DFT-r2SCAN predicts that Ti₂Ni₂AlSb (I4̄2d, #122) has a bulk modulus of 139 GPa.
DFT-r2SCAN gives the (110) facet of YGaO₃ (C2/c, #15) (outermost layer O, subsurface Y, from the bulk band edges) a surface electron affinity of 2.62 eV.
r²SCAN+U predicts that σ-Ni₂P₂O₇ has an elastic constant (C11) of 224 GPa, an elastic constant (C12) of 103 GPa, an elastic constant (C13) of 105 GPa, an elastic constant (C22) of 208 GPa, an elastic constant (C23) of 95.8 GPa and an elastic constant (C33) of 201 GPa.
PET-MAD-S 1.6 (machine-learned potential) gives LiCaP (P4/nmm) a volume of 19.2 Å³/atom.
DFT-r2SCAN gives YIrSbO (P4/nmm, #129) a field gradient Vzz (O) of 0.07 ×10²¹ V/m² and a field gradient's asymmetry (O) of 0.00.
DFT-r2SCAN predicts that Nb₂CoAu (P4/mmm, #123) has a colour CIELAB (L*) of 80, a colour CIELAB (a*) of 2, a colour CIELAB (b*) of 1 and a colour CIELAB (C*) of 2.
Measurements on Sb2O5 (C2/c) find a density of 6.7 g/cm³. Measurements on Sb2O5 (phase not stated) find a band gap of 3.0 eV (anodic passive film on the metal). DFT-HSE06 gives Sb₂O₅ (C222₁, #20) a calculated least direct gap of 3.29 eV, a calculated band gap with spin-orbit coupling of 3.29 eV, a density of 5.97 g/cm³ and an energy above competing phases of -95 meV/atom.
r²SCAN+rVV10 shifted to the HSE06 gap predicts that KScIn₂Br₆ (R3̄, #148) has an onset of direct absorption at 1 per μm of 3.59 eV, a calculated onset above band gap of 0.01 eV, an onset of direct absorption at 10 per μm of 3.68 eV, a direct absorption at 589 nm of 0.00 per μm and an efficiency of an ideal solar cell 0.5 μm thick by direct absorption of 0.9 %.